[HSE06] HfSiO4 (I41/amd), Si on Hf's site next to a vacancy of Hf (remark: the host may rearrange around Si_Hf–v_Hf(+3); shallow levels aren't counted): highest charge state in which the defect is stable = 3 e
[HSE06] argutite (GeO2), As-F pair (As_{Ge}–F_{O}) (remark: shallow levels aren't counted): highest charge state in which the defect is stable = 2 e, lowest stable charge state q_min = 0 e